Calculated properties

formula, symmetry, theory, result
Hf2ZnB2, No. 65, r2SCAN meta-GGA, unit cell volume 130.0 Å³; number of atoms in the cell 10
CsO4Cl, No. 137, MACE-MPA-0 (machine-learned potential), unit cell volume 263.1 Å³; number of formula units Z 2
Pd2Au8In, No. 12, r2SCAN meta-GGA, unit cell volume 380.2 Å³; number of atoms in the cell 22
BaSrCd2O2S2, No. 156, r2SCAN meta-GGA, unit cell volume 182.0 Å³; number of atoms in the cell 8
HfZrPtS6, No. 8, r²SCAN+rVV10, unit cell volume (Z = 2) 384.8 Å³; volume per atom 21.38 Å³
C8H4N2, P21/c, r²SCAN+D3(BJ), unit cell volume 306.7 Å³; number of atoms in the cell 28; volume per atom 10.95 Å³
TaWCN, No. 160, PET-MAD-S 1.6 (machine-learned potential), "unit cell volume (hexagonal axes, 12 atoms) 129.0 Å³"
ScInAl2N4, No. 40, GGA-PBEsol, unit cell volume (32 atoms) 400.3 Å³; volume per atom 12.51 Å³
barium zirconium oxide, No. 74, r²SCAN+rVV10, unit cell volume (Z = 4) 294.8 Å³
SrSn3Nb8O24, C2, r2SCAN meta-GGA, unit cell volume (72 atoms) 937.4 Å³
Mg2RuCl6, No. 12, r²SCAN+rVV10, unit cell volume 381.6 Å³; number of atoms in the cell 18; volume per atom 21.20 Å³
SrCuP, No. 194, DFT-LDA, unit cell volume 117.3 Å³; number of formula units Z 2
VWIr10, No. 44, SG4, unit cell volume (24 atoms) 337.0 Å³
PrAlO3, R-3c, optB86b-vdW, unit cell volume (hexagonal axes) 324.0 Å³; number of atoms in the cell 30
ScIrS3, No. 12, r²SCAN+rVV10, unit cell volume 1136 Å³; number of formula units Z 12; volume per atom 18.94 Å³
Y3PdCu2Al3, No. 189, r2SCAN meta-GGA, unit cell volume 174.9 Å³; number of atoms in the cell 9; volume per atom 19.43 Å³
CuAgZnSiSe4, No. 82, DFT-LDA, unit cell volume (Z = 2) 342.1 Å³
MgYCuAsP, Cm, r²SCAN+D3(BJ)-ATM, unit cell volume 389.8 Å³; number of atoms in the cell 20; volume per atom 19.49 Å³
Ca2ZnS3, No. 9, r²SCAN+rVV10, unit cell volume (Z = 4) 514.3 Å³; volume per atom 21.43 Å³
CePt2GeSi, No. 129, r2SCAN meta-GGA, unit cell volume 184.5 Å³; number of atoms in the cell 10
Mg2AgAu, Fm-3m, r2SCAN meta-GGA, unit cell volume (16 atoms) 280.9 Å³; volume per atom 17.55 Å³
RhAsTe, No. 198, GGA-PBEsol, unit cell volume 234.8 Å³; number of atoms in the cell 12
Cu2O(SO4), C2/m, revTPSS, unit cell volume (32 atoms) 389.8 Å³; volume per atom 12.18 Å³
VPd, No. 51, optPBE-vdW, unit cell volume (Z = 2) 57.23 Å³